First-principles data

Within DFT (r2SCAN), tetragonal Mg2TiRh4In (space group P4/mmm, tetragonal) is found to have an interband contribution to ε2 at 3 eV of 17 and an interband contribution to ε2 at 5 eV of 8.3.
a-Ge10Sb28Se42S20 was studied in r2SCAN+rVV10 (remark: a learned potential made the glass; this method failed its lab check; its conductivities tend to be low), where its κAF(600 K) equals 0.161 W m-1 K-1.
Within rMS-RPBEl, cubic TaTi2 (space group Fd-3m, cubic) is found to have a DOS within ~0.2 eV of EF of 1.498 states/eV per atom, a spin polarization near the Fermi level of -5.51 % and a largest single-site spin moment (m_max) of 0.703 μB.
NaTl2PSe4 (space group I-42m) was studied in r2SCAN+rVV10 shifted to the HSE06 gap, where its calculated absorption threshold measured from the band-gap energy equals 0.42 eV, its photon energy at which the direct absorption coefficient reaches 10 μm⁻¹ equals 2.60 eV, its 589 nm absorption coefficient due to k-conserving transitions equals 3.1 per μm and its η_max of an ideal 0.5 μm thick solar cell (direct transitions only) equals 18.3 %.
Within sX-LDA, Sn5Ge4Si3 (space group P3m1) is found to have a calculated band gap of 0.00 eV.
Within hybrid DFT (HSE06), a nearest-neighbor H_i–O_i pair in sapphire (Al2O3) (remark: the host may rearrange around H_i–O_i(+3); the host may rearrange around O_i(+2)) is found to have a binding energy of the complex (energy cost of separating the pair) for Fermi level at the valence band maximum of -0.20 eV.
Within DFT (r2SCAN), La8Co2Pd3 (space group C2/m) is found to have a net magnetization of 0.00 μB/atom.
Within DFT (r2SCAN), monoclinic KV4O10F (010) (space group Cm, monoclinic) is found to have a surface ionization energy of 6.71 eV.